Simulation summary

r²SCAN gives P1 Si1 Y2 (Cmcm) a net spin moment of 0.0 μB/atom.
HSE predicts that Sr on Ag's site in BaAgSF (P4/nmm) (remark: further charges may be stable) has a transition level ε(+/0) measured from the VBM of 2.50 eV and a transition level ε(+/0) measured down from the CBM of 0.02 eV.
r²SCAN with spin–orbit coupling gives Ag2 O3 Si1 (P212121) (remark: The undoped crystal's own electrons and holes change the coefficient by 10 μV/K or more up to 10¹⁹ per cm³ at 900 K, and the second set's often at heavier doping and lower temperature too. Those values, of which some even have their sign reversed, hang on the gap, and on giving electrons and holes the same relaxation time. r2SCAN usually makes a gap too narrow. HSE06 gives these bands a gap of 2.00 eV) an intrinsic σ/τ at 600 K of 0.00053 ×10¹⁸ per Ω m s and an intrinsic σ/τ at 900 K of 0.025 ×10¹⁸ per Ω m s.
r²SCAN predicts that Bi1 Cu1 Ni1 S3 (P212121) has a highest lattice vibrational frequency of 355 cm-1, a phonon band center of 202 cm-1, a Debye temperature θ_D from the average phonon frequency of 387 K, a maximum phonon gap of 20 cm-1, a zero-point energy (ZPE) of 37.5 meV/atom and a specific heat c_v at 298 K of 0.318 kJ/(kg K).
HSE gives ZnC2O4·4H2O (P3121) a calculated band-gap energy of 5.2 eV.
r²SCAN gives Ba1 N2 Sn1 (I-42d) an optical permittivity ε_opt of 6.25, a phonon contribution to the static permittivity of 11.7, a refractive index n of 2.50, a refractive index anisotropy (Δn) of 0.145, a reflectance in the transparent region below the gap of 0.184 and an electronic polarisability of 11.3 Å³ per formula unit.
HSE predicts that LaCo2Ge2 (I4/mmm) (remark: without LO-TO splitting) has a highest phonon wavenumber at q = 0 (without LO–TO splitting) of 294 cm-1.
HSE gives Ga2SiO5 (C2/c) a calculated band-gap energy of 5.4 eV.
r²SCAN predicts that Al1 Pt1 Sc1 Si1 (Cmc21) has a D(E_F) of 0.25 per eV per atom.
r²SCAN gives Sr10Al2ClF25 (Fd-3m) a ΔE_hull of 0.0 meV/atom, a cohesion energy of 5.40 eV atom⁻¹ and a volumetric mass density of 4.35 g cm⁻³.
r²SCAN predicts that Pd2 Se3 (C2/m) has an unscreened intraband plasma energy of 2.78 eV, a lowest bare plasma energy over all polarisations of 2.47 eV, a lowest plasmon frequency of 19.80 eV, a quasi-static Q_LSPR (−ε_1/ε_2) at 633 nm of 0.22, a solar absorptance of an opaque sample of 41 % and a T_lum (film thickness 10 nm) of 23 %.
r²SCAN predicts that SrIrZn3 (P4/nmm) has a Fermi-level DOS including spin-orbit effects of 0.42 per eV per atom.
r²SCAN+rVV10 gives La2 Sb1 Te1 (Pmmn) (remark: metallic, and in good metals electrons carry most of the heat) a bulk-to-shear modulus ratio of 1.86, a longitudinal acoustic velocity of 3.98 km/s, a sound velocity v_T (shear mode) of 2.23 km/s, a mean sound speed of 2.48 km/s, a characteristic Debye temperature Θ of 227 K and a minimum lattice thermal conductivity κ_min of 0.44 W m-1 K-1.
r²SCAN+rVV10 predicts that C12H32Br2CuO10 (P-1) has an asymptotic Curie temperature of -2.2 K.
SOGGA predicts that neutral v(Se) (6-fold site) in Sb2 Se1 (P-3m1) (36-atom simulation cell, Se-rich chemical potentials) (remark: doubtful: it includes the strain energy of another functional's geometry) has a defect formation energy of 2.1 eV.
MACE-MPA-0+D3(BJ) (machine-learned potential) predicts that Ga2 Mg2 O5 (R3m) has a lowest Γ-point phonon frequency excluding acoustic modes (imaginary reported as negative) of 68.66 cm-1.
r²SCAN gives Ge3 Li2 Sr2 (Cmcm) a L* value of 64, a CIELAB a* of -1, a b* (CIELAB color) of -8 and a chroma in the CIE L*a*b* colour space of 8.
LAK predicts that Ba1 Ca1 Mg1 (Imma) has a mean density of states in a window of roughly ±0.2 eV centred on E_F of 1.073 states/eV per atom.
HSE predicts that Cr1 O6 Ta1 Y1 (P-31c) has a maximum absolute local magnetic moment on Cr (atomic-sphere integration) of 1.70 μB.
r²SCAN gives Ag3TiAl4 (P4/mmm) (on the lattice of Ag3CoAl4) (remark: without LO-TO splitting) a highest phonon wavenumber at q = 0 (without LO–TO splitting) of 354 cm-1.
r²SCAN with spin–orbit coupling predicts that electrons in Tl2O (R-3m) (remark: The undoped crystal's own electrons and holes change the coefficient by 10 μV/K or more up to 10¹⁸ per cm³ at 600 K and up to 10¹⁹ at 900 K, and the second set's often at heavier doping and lower temperature too. Those values hang on the gap, and on giving electrons and holes the same relaxation time. r2SCAN usually makes a gap too narrow. HSE06 gives these bands a gap of 0.89 eV) has a maximum power factor per unit relaxation time (PF/τ) at 300 K of 14 ×10¹⁰ W/(m K² s), a maximum power factor per unit relaxation time (PF/τ) at 600 K of 38 ×10¹⁰ W/(m K² s) and a maximum power factor per unit relaxation time (PF/τ) at 900 K of 71 ×10¹⁰ W/(m K² s).
r²SCAN predicts that the 119Sn Mössbauer spectrum of Au4Ga4Sn3 (Immm) has an average isomer shift relative to CaSnO3 or SnO2 of 2.89 mm/s.
r²SCAN predicts that PdPtAgAl (P4mm) has an average volume per atom of 15 Å³/atom.
r²SCAN gives C1 N1 Na1 O1 (R-3) (constrained to the AgNCO lattice) a calculated band-gap energy of 5.5 eV.
r²SCAN+rVV10 with HSE06 band edges gives Li(Mg) in Mg1 Se2 Zn1 (Pna21) (under the most favorable growth conditions for the defect) (remark: further charges may be stable) an E_f(q = +1, E_F = E_VBM) of 1.19 eV, an E_f(q = 0, E_F = E_VBM) of 0.95 eV and an E_f(q = -1, E_F = E_VBM) of 1.56 eV.
r²SCAN gives As4 Nb2 Sr3 (C2/m) a heat of formation of -0.9 eV atom⁻¹.
r²SCAN gives CdZn4S5 (P3m1) (remark: signs depend on the cell's orientation) a 33 component of the linear electro-optic tensor r of -2.12 pm/V, a 51 component of the linear electro-optic tensor r of 1.05 pm/V, a 13 component of the linear electro-optic tensor r of 0.97 pm/V and a 22 component of the linear electro-optic tensor r of 0.07 pm/V.
HSE predicts that a chemically disordered alloy of (YxLa1−x)2O3 (x = 0.104) (Ia-3) has a calculated E_g^SOC of 4.94 eV, a calculated minimum direct energy gap of 5.15 eV and a calculated band gap bowing parameter of 0.53 eV.
r²SCAN predicts that B4 O11 Sc2 Sr2 (P-1) has a vibrational frequency with the highest IR intensity of 1346 cm-1, a highest infrared intensity among the vibrational modes of 3851 km/mol, a total intensity of the IR-active modes of 19408 km/mol and a highest infrared-active longitudinal optical mode frequency of 1491 cm-1.
r²SCAN+rVV10 with HSE06 band edges predicts that Cu3TaTe4 (110) on a CuGaTe2 (110) substrate has a valence-band edge of Cu3TaTe4 above that of CuGaTe2 of 0.0215 eV and a conduction-band edge of Cu3TaTe4 above that of CuGaTe2 of 0.455 eV.
r²SCAN predicts that ErPO4 (I41/amd) (remark: 4f levels left out) has a calculated minimum direct energy gap of 6.94 eV.
r²SCAN+rVV10 with HSE06 band edges predicts that the Ag (110)/K2Te (110) contact, fit 2 (remark: this method failed a lab check: a barrier's change between two metals on one substrate) has an electron Schottky barrier of 1.04 eV and a hole Schottky barrier of 1.74 eV.